Computed values

Li2Th(AsO4)2 (P2_1/c) / DFT-r2SCAN / shear elastic modulus 34.1 GPa / Young's modulus (Y) 87.5 GPa / lateral contraction ratio ν 0.28 / crystal density 5.14 g cm⁻³ / inverse volume compressibility 65.1 GPa / universal anisotropy index A^U 0.85
SrCu3Ga2 (Cmcm) / DFT-r2SCAN / shear elastic modulus 35 GPa / Young's modulus (Y) 91 GPa
MnInZrF7 (Cmcm) / r²SCAN+U / shear elastic modulus 23.8 GPa / Young's modulus (Y) 63.9 GPa / lateral contraction ratio ν 0.34 / crystal density 4.32 g cm⁻³ / inverse volume compressibility 67.0 GPa / universal anisotropy index A^U 2.6
Ag2InGaS4 (I-4) / DFT-r2SCAN / shear elastic modulus 17.3 GPa / Young's modulus (Y) 47.5 GPa / lateral contraction ratio ν 0.37 / crystal density 4.76 g cm⁻³ / inverse volume compressibility 63.2 GPa / universal anisotropy index A^U 0.87
Hg2In4O2S5Cl2 (Pm) / r²SCAN+rVV10 / shear elastic modulus 13 GPa / Young's modulus (Y) 34 GPa
La3Ta2N6 (I4/mmm) / DFT-r2SCAN / shear elastic modulus 91 GPa / Young's modulus (Y) 231 GPa
SiSe2 (P2_1/c) / r²SCAN+rVV10 / shear elastic modulus 11 GPa / Young's modulus (Y) 27 GPa
Sr10Ge6F (I-42m) / DFT-r2SCAN / shear elastic modulus 24.2 GPa / Young's modulus (Y) 58.9 GPa / lateral contraction ratio ν 0.22 / crystal density 4.26 g cm⁻³ / inverse volume compressibility 34.8 GPa / universal anisotropy index A^U 0.29
ZnGaAlTe4 (I-4) / r²SCAN+rVV10 / shear elastic modulus 22.6 GPa / Young's modulus (Y) 56.5 GPa / lateral contraction ratio ν 0.25 / crystal density 5.27 g cm⁻³ / inverse volume compressibility 37.1 GPa / universal anisotropy index A^U 0.76
Ag3VO4 (C2/c) / DFT-r2SCAN / shear elastic modulus 13 GPa / Young's modulus (Y) 37 GPa
SrPtZn2Al (Imm2) / DFT-r2SCAN / shear elastic modulus 26.7 GPa / Young's modulus (Y) 71.2 GPa / lateral contraction ratio ν 0.34 / crystal density 7.27 g cm⁻³ / inverse volume compressibility 71.4 GPa / universal anisotropy index A^U 0.70
LiSc3O4 (I4/mmm) / DFT-r2SCAN / shear elastic modulus 121 GPa / Young's modulus (Y) 295 GPa
CaNi2Al8 (Pbam) / DFT-r2SCAN / shear elastic modulus 64.7 GPa / Young's modulus (Y) 159 GPa / lateral contraction ratio ν 0.23 / crystal density 3.50 g cm⁻³ / inverse volume compressibility 98.5 GPa / universal anisotropy index A^U 0.06
Ca3Ta3WN8 (R-3m) / DFT-r2SCAN / shear elastic modulus 137 GPa / Young's modulus (Y) 332 GPa / lateral contraction ratio ν 0.21 / crystal density 8.51 g cm⁻³ / inverse volume compressibility 193 GPa / universal anisotropy index A^U 0.25
Zr2CoNi (P-1) / DFT-r2SCAN / shear elastic modulus 29.8 GPa / Young's modulus (Y) 83.6 GPa / lateral contraction ratio ν 0.41 / crystal density 7.67 g cm⁻³ / inverse volume compressibility 147 GPa / universal anisotropy index A^U 1.9
TaNiAu2 (P4mm) / DFT-r2SCAN / shear elastic modulus 33.5 GPa / Young's modulus (Y) 94.7 GPa / lateral contraction ratio ν 0.41 / crystal density 16.7 g cm⁻³ / inverse volume compressibility 181 GPa / universal anisotropy index A^U 2.3
SrCaVF6 (P-31c) / r²SCAN+U / shear elastic modulus 22.0 GPa / Young's modulus (Y) 59.2 GPa / lateral contraction ratio ν 0.34 / crystal density 3.41 g cm⁻³ / inverse volume compressibility 60.5 GPa / universal anisotropy index A^U 1.7
Y3Ti2Al9 (Immm) / DFT-r2SCAN / shear elastic modulus 60.6 GPa / Young's modulus (Y) 148 GPa / lateral contraction ratio ν 0.22 / crystal density 3.65 g cm⁻³ / inverse volume compressibility 86.7 GPa / universal anisotropy index A^U 0.31
Sc3Si (Pm-3m) / DFT-r2SCAN / shear elastic modulus 51 GPa / Young's modulus (Y) 124 GPa
Ag3Ga (Imm2) / DFT-r2SCAN / shear elastic modulus 25.7 GPa / Young's modulus (Y) 70.8 GPa / lateral contraction ratio ν 0.38 / crystal density 9.65 g cm⁻³ / inverse volume compressibility 97.9 GPa / universal anisotropy index A^U 0.68
Sc2Mn3Co (Cmcm) / DFT-r2SCAN / shear elastic modulus 59 GPa / Young's modulus (Y) 143 GPa
Y2Mg3Zn2 (C2/m) / DFT-r2SCAN / shear elastic modulus 17.4 GPa / Young's modulus (Y) 46.7 GPa / lateral contraction ratio ν 0.34 / crystal density 3.92 g cm⁻³ / inverse volume compressibility 47.4 GPa / universal anisotropy index A^U 6.8
Y2ScSb3 (C2/m) / r²SCAN+rVV10 / shear elastic modulus 40.7 GPa / Young's modulus (Y) 102 GPa / lateral contraction ratio ν 0.25 / crystal density 5.79 g cm⁻³ / inverse volume compressibility 67.4 GPa / universal anisotropy index A^U 1.1
Ba2Sr6Ag (Fm-3m) / DFT-r2SCAN / shear elastic modulus 5.9 GPa / Young's modulus (Y) 15.2 GPa / lateral contraction ratio ν 0.30 / crystal density 3.03 g cm⁻³ / inverse volume compressibility 12.4 GPa / universal anisotropy index A^U 1.1